Ca₆Cu₂N (No. 14) was studied in r²SCAN, where its NN Ca–N separation equals 2.40 Å and its NN Ca–Cu separation equals 2.94 Å.

Ba₃Pd₄Sn₂ (No. 12) was studied in r²SCAN, where its NN Pd–Sn separation equals 2.66 Å and its NN Ba–Pd separation equals 3.14 Å.

Within r²SCAN, K2U2O7 (Imma) is found to have a NN U–O separation of 1.87 Å and a NN K–O separation of 2.64 Å.

AtGdPo (No. 59) was studied in r2SCAN+rVV10, where its NN Gd–At separation equals 3.15 Å and its NN Gd–Po separation equals 3.15 Å.

η-carbide-type OTi₃Zn₃ was studied in r²SCAN, where its NN Ti–O separation equals 2.11 Å and its nearest-neighbour spacing d(Zn–Zn) equals 2.47 Å.

Within r2SCAN+rVV10, C₉H₆N₁₂S₄Zn₄ (No. 160) is found to have a NN C–H separation of 1.08 Å, a NN C–N separation of 1.17 Å, a NN C–S separation of 1.62 Å, a NN Zn–N separation of 1.93 Å and a NN Zn–S separation of 2.29 Å.

Within r²SCAN, AuPt₂Zr (No. 119) is found to have a NN Pt–Au separation of 2.81 Å and a NN Zr–Pt separation of 2.81 Å.

Within r²SCAN, PmS₃Sc (No. 62) is found to have a NN Sc–S separation of 2.55 Å and a NN Pm–S separation of 2.80 Å.

Within r²SCAN, CrPt₃Si₄Y₂ (No. 115) is found to have a NN Pt–Si separation of 2.42 Å, a NN Cr–Si separation of 2.48 Å and a NN Y–Si separation of 3.11 Å.

Within r²SCAN, BaPt₂Sc₂ (No. 139) is found to have a NN Sc–Pt separation of 2.73 Å and a NN Ba–Pt separation of 3.52 Å.

half-Heusler NiSiTi was studied in r²SCAN, where its NN Ni–Si separation equals 2.40 Å and its NN Ti–Ni separation equals 2.40 Å.

NaCu2AsSe4 (I-42m) was studied in r²SCAN, where its NN As–Se separation equals 2.38 Å, its NN Cu–Se separation equals 2.43 Å and its NN Na–Se separation equals 2.82 Å.

Within r²SCAN, GaNi₈Pt₃ (No. 8) is found to have a nearest-neighbour spacing d(Ni–Ni) of 2.44 Å, a NN Ni–Ga separation of 2.50 Å and a NN Ni–Pt separation of 2.52 Å.

Within r²SCAN, Mg2Ni6B (Fm-3m) is found to have a NN Ni–B separation of 1.93 Å and a NN Mg–Ni separation of 2.61 Å.

Within r²SCAN, CaLaMg₂ (No. 123) is found to have a NN Ca–Mg separation of 3.45 Å and a NN La–Mg separation of 3.45 Å.

Within r²SCAN, GePt₂SiSr (No. 129) is found to have a NN Pt–Si separation of 2.43 Å, a NN Pt–Ge separation of 2.56 Å and a NN Sr–Ge separation of 3.29 Å.

Within r²SCAN, SSiTi (No. 129) is found to have a nearest-neighbour spacing d(Si–Si) of 2.41 Å and a NN Ti–S separation of 2.55 Å.

distorted trirutile CrO₆Ta₂ was studied in r2SCAN+U, where its NN Ta–O separation equals 1.95 Å and its NN Cr–O separation equals 2.05 Å.

Within r²SCAN, Ba3Ag8In3 (C2/m) is found to have a NN Ag–In separation of 2.76 Å, a nearest-neighbour spacing d(Ag–Ag) of 2.83 Å and a NN Ba–Ag separation of 3.24 Å.

Within r2SCAN+rVV10, CsRb2YI6 (R3) is found to have a NN Y–I separation of 3.04 Å, a NN Rb–I separation of 3.58 Å and a NN Cs–I separation of 3.66 Å.

Al₁₃La₁₆ (No. 189) was studied in r²SCAN, where its nearest-neighbour spacing d(Al–Al) equals 2.66 Å and its NN La–Al separation equals 3.22 Å.

Within r²SCAN, La2Zn4Ga3Sn (P-4m2) is found to have a NN Zn–Ga separation of 2.43 Å, a NN Zn–Sn separation of 2.68 Å and a NN La–Ga separation of 3.32 Å.

Within r²SCAN, CuNb₂Ni (No. 123) is found to have a nearest-neighbour spacing d(Nb–Nb) of 2.73 Å and a NN Ni–Cu separation of 2.73 Å.

Within r²SCAN, Ag₂Cl₄CuLi (No. 31) is found to have a NN Cu–Cl separation of 2.30 Å, a NN Li–Cl separation of 2.35 Å and a NN Ag–Cl separation of 2.57 Å.

N₂SbSnTi₄ (No. 187) was studied in r²SCAN, where its NN Ti–N separation equals 2.11 Å, its NN Ti–Sb separation equals 2.86 Å and its NN Ti–Sn separation equals 2.96 Å.

F₉Na₂Rb₃U (No. 164) was studied in r2SCAN+U, where its NN U–F separation equals 2.18 Å, its NN Na–F separation equals 2.20 Å and its NN Rb–F separation equals 2.69 Å.

Sr2MnAlSe5 (Cmc21) was studied in r2SCAN+rVV10, where its NN Al–Se separation equals 2.32 Å, its NN Mn–Se separation equals 2.53 Å and its NN Sr–Se separation equals 3.05 Å.

Cs2KTlAs2 (Ibam) was studied in r2SCAN+rVV10, where its NN Tl–As separation equals 2.81 Å, its NN K–As separation equals 3.29 Å and its NN Cs–As separation equals 3.61 Å.

Within r²SCAN, NbWZn₄ (No. 216) is found to have a nearest-neighbour spacing d(Zn–Zn) of 2.46 Å, a NN Nb–Zn separation of 2.89 Å and a NN W–Zn separation of 2.89 Å.

Br₅Te₂Zr (No. 12) was studied in r2SCAN+rVV10, where its NN Zr–Br separation equals 2.53 Å and its nearest-neighbour spacing d(Te–Te) equals 2.71 Å.

Within r2SCAN+rVV10, I₅SbSr₄ (No. 12) is found to have a NN Sr–Sb separation of 3.23 Å and a NN Sr–I separation of 3.27 Å.

Within r²SCAN, AuSr (No. 62) is found to have a nearest-neighbour spacing d(Au–Au) of 2.96 Å and a NN Sr–Au separation of 3.26 Å.